## Ca2In2S5 [P-3m1]
HSE06 with spin–orbit coupling results
Seebeck coefficient at zero doping and 900 K with 1/τ(E) ∝ DOS(E): -916 uV/K

## monoclinic BiS<sub>2</sub> [P2<sub>1</sub>, monoclinic]
r2SCAN with spin–orbit coupling results
remark: The undoped crystal's own electrons and holes change the coefficient by 10 μV/K or more up to 10¹⁸ per cm³ at 600 K and up to 10¹⁹ at 900 K, and the second set's often at heavier doping and lower temperature too. Those values, of which some even have their sign reversed, hang on the gap, and on giving electrons and holes the same relaxation time. r2SCAN usually makes a gap too narrow. HSE06 gives these bands a gap of 0.96 eV
Seebeck coefficient at zero doping and 600 K with 1/τ(E) ∝ DOS(E): -546 uV/K
Seebeck coefficient at zero doping and 900 K with 1/τ(E) ∝ DOS(E): -373 uV/K

## HoAgTe2 [P-421m]
HSE06 results
Seebeck coefficient at zero doping and 900 K with 1/τ(E) ∝ DOS(E): 499 uV/K

## In2AsP [I-42d]
r2SCAN with spin–orbit coupling results
remark: The undoped crystal's own electrons and holes change the coefficient by 10 μV/K or more up to 10¹⁸ per cm³ at 600 K and up to 10¹⁹ at 900 K, and the second set's often at heavier doping and lower temperature too. Those values hang on the gap, and on giving electrons and holes the same relaxation time. r2SCAN usually makes a gap too narrow. HSE06 gives these bands a gap of 0.88 eV
Seebeck coefficient at zero doping and 300 K with 1/τ(E) ∝ DOS(E): -890 uV/K
Seebeck coefficient at zero doping and 600 K with 1/τ(E) ∝ DOS(E): -422 uV/K
Seebeck coefficient at zero doping and 900 K with 1/τ(E) ∝ DOS(E): -266 uV/K

## rhombohedral NaTlO<sub>2</sub> [R-3m, rhombohedral]
r2SCAN with spin–orbit coupling results
remark: The undoped crystal's own electrons and holes change the coefficient by 10 μV/K or more up to 10¹⁹ per cm³ at 900 K, and the second set's often at heavier doping and lower temperature too. Those values hang on the gap, and on giving electrons and holes the same relaxation time. r2SCAN usually makes a gap too narrow. HSE06 gives these bands a gap of 1.80 eV
Seebeck coefficient at zero doping and 600 K with 1/τ(E) ∝ DOS(E): -814 uV/K
Seebeck coefficient at zero doping and 900 K with 1/τ(E) ∝ DOS(E): -517 uV/K

## Ge2TeSe [Pmc21]
r2SCAN with spin–orbit coupling results
remark: The undoped crystal's own electrons and holes change the coefficient by 10 μV/K or more up to 10¹⁹ per cm³ at 600 K and up to 10²⁰ at 900 K, and the second set's often at heavier doping and lower temperature too. Those values hang on the gap, and on giving electrons and holes the same relaxation time. r2SCAN usually makes a gap too narrow. HSE06 gives these bands a gap of 0.36 eV
Seebeck coefficient at zero doping and 600 K with 1/τ(E) ∝ DOS(E): -44 uV/K
Seebeck coefficient at zero doping and 900 K with 1/τ(E) ∝ DOS(E): -45 uV/K

## WMo2Se2S4 [P3m1]
HSE06 with spin–orbit coupling results
Seebeck coefficient at zero doping and 600 K with 1/τ(E) ∝ DOS(E): -470 uV/K
Seebeck coefficient at zero doping and 900 K with 1/τ(E) ∝ DOS(E): -372 uV/K

## cubic Al<sub>4</sub>Sb<sub>3</sub>As [P-43m, cubic]
HSE06 with spin–orbit coupling results
Seebeck coefficient at zero doping and 600 K with 1/τ(E) ∝ DOS(E): -916 uV/K
Seebeck coefficient at zero doping and 900 K with 1/τ(E) ∝ DOS(E): -584 uV/K

## chalcopyrite CdSnAs<sub>2</sub> [I-42d, tetragonal]
HSE06 with spin–orbit coupling results
Seebeck coefficient at zero doping and 300 K with 1/τ(E) ∝ DOS(E): -405 uV/K
Seebeck coefficient at zero doping and 600 K with 1/τ(E) ∝ DOS(E): -184 uV/K
Seebeck coefficient at zero doping and 900 K with 1/τ(E) ∝ DOS(E): -120 uV/K

## orthorhombic Ag<sub>5</sub>(AsO<sub>4</sub>)F<sub>2</sub> [Amm2, orthorhombic]
HSE06 with spin–orbit coupling results
Seebeck coefficient at zero doping and 600 K with 1/τ(E) ∝ DOS(E): -947 uV/K
Seebeck coefficient at zero doping and 900 K with 1/τ(E) ∝ DOS(E): -636 uV/K